Within PET-OMat-S (machine-learned potential), Sn₂CuAu [P3m1] is found to have a cell volume (Z = 3) of 259.2 Å³.
Within DFT (PBEsol), Co3CuAl [P2/m] is found to have a cell volume (Z = 2) of 111.6 Å³ and a volume per atom of 11.16 Å³.
Within PET-MAD-S 1.6 (machine-learned potential), Pb₂GeTe₃ [Immm] is found to have a cell volume of 389.0 Å³ and a number of atoms in the cell of 12.
Cs3TaS4 [I-43m] was studied in r2SCAN+rVV10, where its cell volume equals 579.4 Å³ and its number of formula units Z equals 2.
SrAgP [P63/mmc] was studied in HSE06 hybrid DFT, where its cell volume equals 282.6 Å³ and its number of atoms in the cell equals 12.
Sn₂AgRh₂Zr₂Li [R3m] was studied in r2SCAN+rVV10, where its cell volume (hexagonal axes, Z = 3) equals 414.7 Å³.
Within r2SCAN+U, Hg2Co2O2(SO4)2·H2O [Pbcm] is found to have a cell volume of 899.1 Å³, a number of atoms in the cell of 76 and a volume per atom of 11.83 Å³.
Ti3GaGe2Sb2Te [P-4m2] was studied in r2SCAN meta-GGA, where its cell volume equals 344.2 Å³ and its number of atoms in the cell equals 18.
Within r2SCAN meta-GGA, NbZrHf₂N [P4/mmm] is found to have a cell volume of 88.95 Å³, a number of atoms in the cell of 5 and a volume per atom of 17.79 Å³.
WBeO₄ [P6₄22] was studied in HSE06 hybrid DFT, where its cell volume (18 atoms) equals 289.1 Å³.
Ca2In2S5 [P-3m1] was studied in r2SCAN+rVV10, where its cell volume equals 224.4 Å³ and its number of formula units Z equals 1.
Within r2SCAN+rVV10, V₅Se₈ [C2/m] is found to have a cell volume (Z = 2) of 501.8 Å³.
NaYSe2 [R-3m] was studied in r2SCAN+rVV10, where its cell volume (hexagonal axes, 12 atoms) equals 301.9 Å³.
Sn3GeSi2 [C222] was studied in HSE06 hybrid DFT, where its cell volume equals 662.1 Å³, its number of atoms in the cell equals 24 and its volume per atom equals 27.59 Å³.
Within DFT (PBEsol), Mg5S2Te3 [I-4m2] is found to have a cell volume of 568.5 Å³ and a number of formula units Z of 2.
Within r2SCAN meta-GGA, AlIrBa₂ [R3m] is found to have a cell volume (hexagonal axes) of 447.7 Å³ and a number of atoms in the cell of 12.
Within AM05, Nb₂SC MAX phase is found to have a cell volume of 107.9 Å³ and a number of atoms in the cell of 8.
NiAl2O4 [Imma] was studied in r2SCAN+U, where its cell volume equals 264.9 Å³ and its number of formula units Z equals 4.
AlHf [P-6m2] was studied in DFT (PBEsol), where its cell volume equals 37.99 Å³ and its number of formula units Z equals 1.
Within r2SCAN+SOC, Mo₆B₃C [Amm2] is found to have a cell volume (Z = 2) of 224.5 Å³.
ZnMo₃ [Pm-3n] was studied in PET-OMat-S (machine-learned potential), where its cell volume (Z = 2) equals 121.4 Å³.
Within PET-MAD-S 1.6+D3(BJ) (machine-learned potential), CO₂ [Pbcn] is found to have a cell volume of 173.8 Å³ and a number of atoms in the cell of 12.
Within r2SCAN meta-GGA, ZnTb₁₆P₁₅ [Im-3m] is found to have a cell volume (Z = 2) of 1483 Å³.
TlUF6 [R-3] was studied in HISS, where its cell volume (hexagonal axes, Z = 3) equals 458.0 Å³.